r²SCAN+rVV10 gives the cubic SiGe(110)/monoclinic gallium oxide (100) interface a W_sep of 0.892 J/m2, a minimum interfacial distance of 1.69 Å and an interface dipole of 0.859 eV. r²SCAN+rVV10 gives the cubic aluminum arsenide (110)/cubic strontium titanate (110) interface a W_sep of 1.67 J/m2, a minimum interfacial distance of 1.82 Å and an interface dipole of 1.64 eV. r²SCAN+rVV10 predicts that Pm-3m MgAg(110) on P63/mmc C(0001) has a W_sep of 0.34 J/m2, a minimum interfacial distance of 3.39 Å and a work function of the film minus that of the substrate of -0.11 eV. r²SCAN+rVV10 gives the cubic barium fluoride (111)/indium monoselenide (0001) (P6₃/mmc) interface a W_sep of 0.216 J/m2, a minimum interfacial distance of 3.08 Å and an interface dipole of -0.239 eV. r²SCAN+rVV10 gives the orthorhombic Zr₃AlN(001)/tetragonal Ta₂Ni(211) interface a W_sep of 4.39 J/m2, a minimum interfacial distance of 2.34 Å and a work function of the film minus that of the substrate of -0.29 eV. r²SCAN+rVV10 predicts that the orthorhombic germanium monosulfide (100)/β-BiF₃(100) interface has a W_sep of 0.469 J/m2, a minimum interfacial distance of 2.75 Å and an interface dipole of -0.231 eV. r²SCAN+rVV10 predicts that P63/mmc PdTe(10-10) on R3m NiS(11-20) has a W_sep of 0.966 J/m2, a minimum interfacial distance of 2.52 Å and a work function of the film minus that of the substrate of -0.733 eV. r²SCAN+rVV10 predicts that the body-centered cubic niobium(110)/hexagonal aluminum nitride (101̄0) interface (remark: this method failed a lab check: work of separation) has a W_sep of 2.74 J/m2. r²SCAN+rVV10 gives the orthorhombic copper monotelluride (001)/pyrite-type palladium diantimonide (100) interface a W_sep of 0.33 J/m2, a minimum interfacial distance of 3.18 Å and a work function of the film minus that of the substrate of 0.03 eV. r²SCAN+rVV10 gives the MgCu2-type ScNi₂(111)/3C-Ag(111) interface a W_sep of 2.93 J/m2, a minimum interfacial distance of 2.64 Å and a work function of the film minus that of the substrate of 0.204 eV. r²SCAN+rVV10 gives the hexagonal molybdenum diselenide (0001)/monoclinic aluminum niobate (001) interface a W_sep of 0.39 J/m2, a minimum interfacial distance of 3.21 Å and an interface dipole of -0.05 eV. r²SCAN+rVV10 gives the zinc-blende boron nitride (110)/cubic cadmium telluride (110) interface a W_sep of 0.28 J/m2, a minimum interfacial distance of 2.58 Å and an interface dipole of 0.56 eV. r²SCAN+rVV10 predicts that the wurtzite-stannite Cu₂MgSiS₄(010)/wurtzite-stannite Cu₂HgSiS₄(010) interface has a W_sep of 0.77 J/m2, a minimum interfacial distance of 2.30 Å and an interface dipole of 0.00 eV. r²SCAN+rVV10 gives vanadium nitride (110) (rock salt structure) covered by ruthenium(0001) a W_sep of 4.18 J/m2, a work of adhesion (limited to the metal's work of cohesion) of 4.18 J/m2, a wetting angle of 73.3 ° and an interface spacing of 1.78 Å. r²SCAN+rVV10 gives titanium monosilicide (210) (FeB structure) covered by thallium(0001) a W_sep of 1.17 J/m2, a work of adhesion (limited to the metal's work of cohesion) of 0.94 J/m2, a wetting angle of 0 ° and an interface spacing of 2.36 Å. r²SCAN+rVV10 predicts that Pm-3m TiRu(100) on F-43m InSb(100) (remark: this method failed a lab check: work of separation) has a W_sep of 3.14 J/m2. r²SCAN+rVV10 gives the tetragonal magnesium silicon arsenide (100)/chalcopyrite magnesium germanium phosphide (100) interface, coincidence cell 2 a W_sep of 2.21 J/m2, a minimum distance across the interface of 2.25 Å and an interface dipole of 0.05 eV. r²SCAN+rVV10 predicts that the cubic zinc selenide (100)/B3 aluminum antimonide (110) interface has a W_sep of 0.70 J/m2, a minimum interfacial distance of 2.37 Å and an interface dipole of 1.12 eV. r²SCAN+rVV10 predicts that the cubic magnesium germanide (111)/indium monoselenide (0001) (P6₃/mmc) interface has a W_sep of 0.361 J/m2, a minimum interfacial distance of 2.95 Å and an interface dipole of -0.742 eV. r²SCAN+rVV10 predicts that the bct indium(101)/orthorhombic osmium diphosphide (010) interface (remark: this method failed a lab check: work of separation) has a W_sep of 1.46 J/m2. r²SCAN+rVV10 gives Ti-ended pentatitanium trisilicide (101̄1) (Mn5Si3 structure) covered by yttrium(0001) a W_sep of 2.93 J/m2, a work of adhesion (limited to the metal's work of cohesion) of 2.42 J/m2, a wetting angle of 0 ° and an interface spacing of 1.90 Å. r²SCAN+rVV10 predicts that the polar orthorhombic zirconia(100)/trigonal strontium metaantimonate (101̄2) interface has a W_sep of 1.46 J/m2, a minimum interfacial distance of 2.02 Å and an interface dipole of -0.788 eV. r²SCAN+rVV10 predicts that the fcc copper(110)/orthorhombic Ba₃P₄(100) interface (remark: this method failed a lab check: work of separation) has a W_sep of 1.70 J/m2. r²SCAN+rVV10 predicts that the rhombohedral bismuth telluride (0001)/trigonal zirconium disulfide (0001) interface has a W_sep of 0.25 J/m2, a minimum interfacial distance of 3.55 Å and an interface dipole of -0.49 eV. r²SCAN+rVV10 gives P-4m2 AlGaAs2(100) [zincblende (110)] on I-42d ZnGeAs2(110) a W_sep of 1.81 J/m2, a minimum distance across the interface of 2.42 Å and an interface dipole of -0.13 eV. r²SCAN+rVV10 gives P-4m2 InGaSb2(100) [zincblende (110)] on Pnma LaYO3(001) a W_sep of 1.29 J/m2, a minimum interfacial distance of 1.92 Å and an interface dipole of 1.62 eV. r²SCAN+rVV10 gives the 413 MAX phase AlTi₄N₃(0001)/cubic tantalum nitride (100) interface a W_sep of 3.87 J/m2, a minimum interfacial distance of 2.01 Å and a work function of the film minus that of the substrate of 1.79 eV. r²SCAN+rVV10 predicts that the hexagonal YGa₂(101̄1)/monoclinic zirconium tritelluride (001) interface has a W_sep of 1.00 J/m2, a minimum interfacial distance of 2.72 Å and a work function of the film minus that of the substrate of -0.72 eV. r²SCAN+rVV10 predicts that the face-centered cubic palladium(100)/B2 NdHg(100) interface, coincidence cell 3 has a W_sep of 4.45 J/m2, a minimum interfacial distance of 2.86 Å and a work function of the film minus that of the substrate of 1.99 eV. r²SCAN+rVV10 gives the cubic strontium oxide (100)/pyrochlore-type lanthanum zirconate (110) interface a W_sep of 1.16 J/m2, a minimum interfacial distance of 2.10 Å and an interface dipole of -1.06 eV. r²SCAN+rVV10 predicts that the tetragonal silver gallium sulfide (110)/chalcopyrite magnesium germanium phosphide (110) interface has a W_sep of 1.56 J/m2, a minimum interfacial distance of 2.31 Å and an interface dipole of 0.343 eV. r²SCAN+rVV10 gives Pnma YF3(111) on Cmce KO(110) a W_sep of 1.26 J/m2, a minimum interfacial distance of 2.08 Å and an interface dipole of 1.20 eV.